Computed values

r2SCAN+rVV10 run on Fm-3m KBr(100) grown on Pnma SrGd2O4(001) finished: interface separation energy = 0.43 J m⁻², closest atomic contact across the interface = 2.71 Å, interface dipole (ID) = -0.53 eV
DD-r2SCANH with spin-orbit coupling run on Zn(OH)2·H2O (P1) finished: calculated energy gap = 8.0 eV
r²SCAN run on Na3AlS3O12 (R-3) finished: size of the S NMR quadrupolar coupling CQ = 5.31 MHz, highest S NQR frequency = 3.05 MHz
r2SCAN+U run on MnLaO4 (I4_1/amd) finished: effective mass of holes in the a–b plane = 9.4 m0, effective mass of holes in the c direction = 0.94 m0
PBEsol run on In3Cu2Ti3 (P-62m), -0.8% biaxial strain in the (0001) plane finished: average DOS within approximately ±0.2 eV of the Fermi level = 0.902 states/eV per atom, spin polarization P close to the Fermi level = -13.68 %, maximum local spin moment = 0.094 Bohr magnetons, strain energy = 1.155 meV atom⁻¹, mean in-plane stress (negative in compression) = -1.330 GPa
r2SCAN+U run on CoS2O8 (P1) finished: E_form = -1.2 eV atom⁻¹
r2SCAN+D3(BJ)-ATM run on Ba4N2HCl (R-3m) finished: lowest optical phonon frequency at Γ (imaginary shown as negative) = 26.68 cm-1, average high-frequency dielectric constant = 5.330, orientationally averaged refractive index in the long-wavelength limit = 2.309
PET-OMat-S (machine-learned potential) run on stannite SnHgCu2Se4, +1% biaxial strain in the (001) plane finished: strain energy = 0.803 meV atom⁻¹, mean in-plane stress (negative in compression) = 0.501 GPa
r2SCAN shifted to the HSE06 gap + spin-orbit coupling run on Bi3Ni3TaMg2 (Cc) finished: static refractive index n(0) = 5.24, optical permittivity ε_opt = 27.4, n(589 nm) = 4.19, Δn (long-wavelength limit) = 0.108, refractive-index anisotropy at 589 nm = 0.173, direct absorption onset at α = 1 μm⁻¹ = 0.59 eV
a learned potential run on amorphous Si71Ta19Ti10 oxynitride with 39% N finished: density ρ = 3.837 g/cm³, atom density = 74.160 atoms/nm³, mean coordination number (CN) of cations = 4.260
PBEsol run on Sn3Rh3Zr3Li2Na (Imm2), at 12 GPa (remark: without LO-TO splitting) finished: highest phonon wavenumber at q = 0 (without LO–TO splitting) = 433 cm-1
LDA run on BAlN2 (Pca2_1), +1.5% biaxial strain in the (001) plane finished: CBM effective mass = 0.64 m0
r2SCAN+rVV10 run on Rh2SrBaSi2 (P4mm) finished: mean imaginary part of the interband dielectric function from 800 to 2500 nm = 20
r2SCAN+U run on V3Mg2O8 (C2/m) (remark: without LO-TO splitting) finished: highest phonon wavenumber at q = 0 (without LO–TO splitting) = 723 cm-1
PBEsol+U run on alpha-MoMnO4 (C2/m) (remark: not the ground state) finished: maximum local spin moment = 4.624 Bohr magnetons
r²SCAN run on IrMgCa (Pnma) finished: stiffness coefficient c11 = 116 GPa, stiffness coefficient c12 = 53.3 GPa, stiffness coefficient c13 = 45.2 GPa, stiffness coefficient c22 = 106 GPa, stiffness coefficient c23 = 62.8 GPa, stiffness coefficient c33 = 120 GPa